Calculated properties

Calculations on MgAl2O4 spinel (-3% uniaxial strain parallel to [111]) with rigid-ion Morse (force field) yield an energy relative to the unstrained structure of 8.040 meV/atom and a uniaxial stress σ (positive in tension) of -9.011 GPa.